Simulation summary

Cu5InSi (P4/mmm) by r2SCAN → energy above the convex hull 95 meV atom⁻¹, cohesive energy 3.77 eV per atom, density of states at the Fermi level 0.30 per eV per atom, band value of the electronic specific heat coefficient 5.04 mJ/(mol K²), ρ 7.94 g/cm³
PdPtTe4 (P2/m) by r²SCAN+rVV10 → energy above the convex hull 1 meV atom⁻¹, cohesive energy 3.82 eV per atom, density of states at the Fermi level 0.46 per eV per atom, band value of the electronic specific heat coefficient 6.48 mJ/(mol K²), ρ 9.10 g/cm³, SOC-corrected formation energy -0.371 eV per atom
Ga3 Ir4 La2 Mg1 (No. 115) by r2SCAN → energy above the convex hull 0.0 meV atom⁻¹, cohesive energy 5.43 eV per atom, density of states at the Fermi level 0.41 per eV per atom, band value of the electronic specific heat coefficient 9.8 mJ/(mol K²), ρ 11.08 g/cm³, SOC-corrected formation energy -0.747 eV per atom
Ca2 Fe1 O6 Pd1 (No. 14) by r²SCAN+U → energy above the convex hull 42 meV atom⁻¹, density of states at the Fermi level 0.52 per eV per atom, band value of the electronic specific heat coefficient 12.3 mJ/(mol K²), ρ 5.03 g/cm³